Calculated properties

At the r²SCAN level, Bi3PbTi6 (space group R3m, no. 160) shows a unit cell volume (hexagonal axes) of 639.0 Å³, a number of atoms in the cell of 30 and a volume per atom of 21.30 Å³.
At the r2SCAN+rVV10 level, SnSi3 (space group P-6m2, no. 187) shows a unit cell volume of 186.1 Å³ and a number of formula units Z of 2.